| Compound | Space group | Functional | Result |
|---|---|---|---|
| L12 PdCu₃ | - | DFT-PBE | unit-cell volume (Z = 1) 51.48 Å³ |
| orthorhombic Cd₂ZnS₂Te | Imm2 | DFT (LDA) | unit-cell volume 294.8 Å³; number of formula units Z 2 |
| InMo3Se6 | P-62m | DFT (r2SCAN) | unit-cell volume 245.1 Å³; number of formula units Z 1; volume per atom 24.51 Å³ |
| tetragonal Hf₂InGa | P4/mmm | WC | unit-cell volume 77.70 Å³; number of formula units Z 1 |
| monoclinic LaVI₅O₁₆ | P2₁/c | DFT (LDA) | unit-cell volume 1300 Å³; number of formula units Z 4; volume per atom 14.13 Å³ |
| monoclinic Al₃GaO₆ | Pm | MACE-MPA-0+D3(BJ) (machine-learned potential) | unit-cell volume 93.80 Å³; number of formula units Z 1; volume per atom 9.380 Å³ |
| orthorhombic Cu₆AlGe | Pmm2 | SevenNet-l3i5 (machine-learned potential) | unit-cell volume (8 atoms) 100.7 Å³ |
| tetragonal V₃Cr₂ | I4/mmm | BEEF-vdW | unit-cell volume 126.0 Å³; number of formula units Z 2; volume per atom 12.60 Å³ |